Calculated properties

Task: estimate the PBE result for Ga2NAs (R3m, no. 160).
Answer: cell volume (hexagonal axes) 208.6 Å³ and number of atoms in the cell 12

Q: What does r2SCAN give for Ga5B3As8 (R3m)?
A: The cell volume (hexagonal axes) is 927.0 Å³ and the number of formula units Z is 3.

Q: What does PBEsol give for Ni3Fe (R-3m)?
A: The cell volume (hexagonal axes) is 126.8 Å³, the number of formula units Z is 3 and the volume per atom is 10.57 Å³.

Q: What does PBEsol give for Heusler AlMn2V (Fm-3m, no. 225) (remark: doubtful)?
A: The cell volume (16 atoms) is 190.8 Å³ and the volume per atom is 11.93 Å³.

Q: What does PBEsol give for Ru2PO5 (I41/amd, no. 141)?
A: The cell volume (Z = 4) is 360.0 Å³.

Q: What does r2SCAN give for GaBiO3 (Cm, no. 8)?
A: The cell volume (10 atoms) is 130.3 Å³ and the volume per atom is 13.03 Å³.

Q: What does PBEsol give for zinc-blende SiGe (F-43m, no. 216)?
A: The cell volume is 169.9 Å³ and the number of formula units Z is 4.

Task: estimate the MACE-MPA-0 (machine-learned potential) result for Pt3Ru5 (P-6m2, no. 187).
Answer: cell volume 116.5 Å³ and number of atoms in the cell 8

Q: What does SevenNet-0 (machine-learned potential) give for AgPtIr2W4 (Pmm2, no. 25)?
A: The cell volume is 124.7 Å³, the number of atoms in the cell is 8 and the volume per atom is 15.59 Å³.

Task: estimate the rev-vdW-DF2 result for Ti2SnTe3Se3 (P3m1, no. 156).
Answer: cell volume 234.8 Å³ and number of atoms in the cell 9

Q: What does PBEsol+D3 give for elpasolite InNaK2F6?
A: The cell volume (Z = 4) is 615.2 Å³.

Task: estimate the SevenNet-l3i5 (machine-learned potential) result for Fe2SrO6 (P-31m, no. 162) (remark: not the ground state).
Answer: cell volume (Z = 1) 117.2 Å³

Task: estimate the PW91 result for cubic MoBaO3.
Answer: cell volume 67.40 Å³, number of atoms in the cell 5 and volume per atom 13.48 Å³

Q: What does r2SCAN+D3(BJ) give for Ga4InNAs4 (R3m, no. 160)?
A: The cell volume (hexagonal axes, 30 atoms) is 627.3 Å³ and the volume per atom is 20.91 Å³.

Task: estimate the PBEsol result for HfZrTi2O8 (Pmmm).
Answer: cell volume (12 atoms) 137.5 Å³ and volume per atom 11.46 Å³

Task: estimate the PET-OMAD-S (machine-learned potential) result for Y2ZnGe3 (P-6m2).
Answer: cell volume 120.6 Å³ and number of atoms in the cell 6

Q: What does PBEsol give for Pt4Au4MgAg7 (R3m)?
A: The cell volume (hexagonal axes) is 775.1 Å³, the number of formula units Z is 3 and the volume per atom is 16.15 Å³.

Q: What does MACE-MPA-0 (machine-learned potential) give for M'-YTaO4 (P2/c)?
A: The cell volume (Z = 2) is 152.8 Å³.

Task: estimate the SevenNet-l3i5 (machine-learned potential) result for WRh3Al4 (Pmmm).
Answer: cell volume 112.4 Å³, number of atoms in the cell 8 and volume per atom 14.05 Å³

Task: estimate the r2SCAN result for Th7Si3 (P63mc, no. 186).
Answer: cell volume (20 atoms) 567.0 Å³

Q: What does PBE give for BiNaS2 (P4/mmm, no. 123)?
A: The cell volume (Z = 1) is 93.31 Å³.

Q: What does r2SCAN give for AlPdRuTi (P4mm, no. 99)?
A: The cell volume is 57.52 Å³ and the number of atoms in the cell is 4.

Task: estimate the PBE result for TiFeLiO4 (C2, no. 5).
Answer: cell volume (14 atoms) 144.6 Å³

Task: estimate the PET-OMAD-S (machine-learned potential) result for Y2Ru2GeSi (Pmn21).
Answer: cell volume 213.3 Å³ and number of atoms in the cell 12

Q: What does HSE06 give for wurtzite GeC (P63mc)?
A: The cell volume (4 atoms) is 47.31 Å³.

Q: What does PBEsol+D3 give for ordered In0.5Ga0.5P (P3m1, no. 156)?
A: The cell volume is 90.69 Å³ and the number of atoms in the cell is 4.

Task: estimate the mBEEF result for AlIr2Sc (Fm-3m, no. 225).
Answer: cell volume (Z = 4) 234.5 Å³ and volume per atom 14.65 Å³

Task: estimate the HSE06 result for monoclinic GaTe (C2/m).
Answer: cell volume (24 atoms) 801.6 Å³

Q: What does r2SCAN give for Ag2Hg2SiSe3S2 (C2)?
A: The cell volume (Z = 2) is 499.0 Å³ and the volume per atom is 24.95 Å³.

Task: estimate the r2SCAN+U result for RbBaCrO4 (Pnma).
Answer: cell volume 483.3 Å³ and number of formula units Z 4

Q: What does mBEEF give for SnSc2Sb (R-3m, no. 166)?
A: The cell volume (hexagonal axes, Z = 3) is 300.7 Å³.

Task: estimate the PET-OMat-S+D3(BJ) (machine-learned potential) result for byströmite (MgSb2O6).
Answer: cell volume (18 atoms) 205.7 Å³